Computed values

| Formula | Symmetry | Functional | Pressure derivative of the band gap [meV/GPa] | Calculated ∂Eg/∂(ln V) [eV] | Calculated logarithmic volume derivative of the minimum direct bandgap [eV] | Bulk modulus (K) [GPa] |
|---|---|---|---|---|---|---|
| Sr₆Nb₂O₁₁ | P1, no. 1 | r2SCAN | 15.3 | -1.51 | -1.53 | 98.3 |
| Rb₃BiO₃ | P2₁3, no. 198 | r2SCAN | 102 | -1.98 | -2.03 | 19.5 |